Heusler SnNi2Li by r2SCAN → superconducting temperature at other mu star (0.10) 0.14 K, superconducting temperature at other mu star (0.16) 0.00 K
WNiP2 (P63/mmc) by r2SCAN → superconducting temperature at other mu star (0.10) 0.00 K, superconducting temperature at other mu star (0.16) 0.00 K